Q: What does HSE06 give for ScZrFeSiGe (Cm)?
A: The cell volume V is 324.9 Å³, the number of formula units Z is 4 and the volume per atom is 16.24 Å³.

Task: estimate the r²SCAN result for Y3Zn3In2 (Cmcm).
Answer: unit cell volume 729.9 Å³ and number of formula units Z 4

Q: What does r²SCAN give for WMo2Ni (R-3m)?
A: The volume of the unit cell (hexagonal axes) is 176.7 Å³ and the number of atoms in the cell is 12.

Q: What does r²SCAN give for Tl2CdF4 (Pbam)?
A: The unit cell volume is 261.7 Å³ and the number of atoms in the cell is 14.

Task: estimate the r²SCAN result for Na2TlPS4 (I-42m).
Answer: unit cell volume 399.4 Å³ and number of atoms in the cell 16

Q: What does HSE06 give for W2Ta (Cmcm)?
A: The volume of the unit cell is 197.2 Å³ and the number of formula units Z is 4.

Task: estimate the MACE-MPA-0+D3(BJ) (machine-learned potential) result for CdZrF6 (Fm-3m).
Answer: unit cell volume (32 atoms) 627.0 Å³ and volume per atom 19.59 Å³

Q: What does PBEsol give for NbPd (P4/nmm)?
A: The volume of the unit cell is 64.56 Å³ and the number of formula units Z is 2.